DFT results

Q: What does r2SCAN + spin-orbit coupling give for CsLiBaP₂O₇ in P2₁/c?
A: The r2SCAN Eg w/ SOC is 5.66 eV.